First-principles data

compound & symmetry & method & bulk modulus [GPa] & measured \\
\hline
rhombohedral In$_3$Sn$_2$GeSb$_3$ & R3 & DFT-HSE06 & 36 & - \\
tetragonal Mg$_2$HfS$_4$ & P4$_1$22 & DFT-r2SCAN & 72 & - \\
monoclinic GdWO$_4$Cl & C2/m & DFT-r2SCAN & 74 & - \\
cubic Li$_2$HgSe & Fm$\bar{3}$m & DFT-PBEsol & 38 & - \\
rhombohedral Y$_2$ON & R$\bar{3}$m & DFT-r2SCAN & 164 & - \\
Ta2Si & I4/mcm & PET-OMAD-S (machine-learned potential) & 192 & - \\
AlTi$_4$N$_3$ MAX phase & - & r2SCAN+D3 & 220 & bulk modulus = 216 GPa (MAX phase) \\
hexagonal Pd$_2$HfGa & P6$_3$/mmc & DFT-r2SCAN & 168 & - \\